First-principles data

Sc4Pd4Pt5 (I4/m) was studied in r2SCAN, where its colour parameter L* equals 77, its a* coordinate in CIELAB color space equals 1, its CIELAB yellow-blue coordinate b* equals 2 and its CIE 1976 a,b chroma equals 2.
Within r2SCAN, Ni$_{3}$Ir (Pm$\bar{3}$m, cubic) is found to have a colour parameter L* of 86, an a* coordinate in CIELAB color space of 3, a CIELAB yellow-blue coordinate b* of -1 and a CIE 1976 a,b chroma of 3.
Hf$_{4}$GeAs (P4/mcc, tetragonal) was studied in r2SCAN, where its colour parameter L* equals 76, its a* coordinate in CIELAB color space equals -1, its CIELAB yellow-blue coordinate b* equals 5 and its CIE 1976 a,b chroma equals 5.
Within r2SCAN, Sr$_{2}$Pd$_{3}$Zn (P6$_{3}$/mmc, hexagonal) is found to have a colour parameter L* of 77, an a* coordinate in CIELAB color space of -1, a CIELAB yellow-blue coordinate b* of 3 and a CIE 1976 a,b chroma of 3.
Within r2SCAN, LiLu2Ir (Fm-3m) is found to have a colour parameter L* of 67, an a* coordinate in CIELAB color space of 0.00, a CIELAB yellow-blue coordinate b* of 0.00 and a CIE 1976 a,b chroma of 0.00.
Y$_{6}$Ge$_{2}$SbS$_{3}$ (C2/m, monoclinic) was studied in r2SCAN, where its colour parameter L* equals 65, its a* coordinate in CIELAB color space equals 1, its CIELAB yellow-blue coordinate b* equals 0.00 and its CIE 1976 a,b chroma equals 1.
BaCa$_{2}$Au$_{9}$ (R$\bar{3}$m, rhombohedral) was studied in r2SCAN, where its colour parameter L* equals 81, its a* coordinate in CIELAB color space equals 8, its CIELAB yellow-blue coordinate b* equals 10 and its CIE 1976 a,b chroma equals 13.
Within r2SCAN, Pd$_{7}$GaAs$_{2}$Te$_{2}$ (I4/mmm, tetragonal) is found to have a colour parameter L* of 86, an a* coordinate in CIELAB color space of -1, a CIELAB yellow-blue coordinate b* of 6 and a CIE 1976 a,b chroma of 6.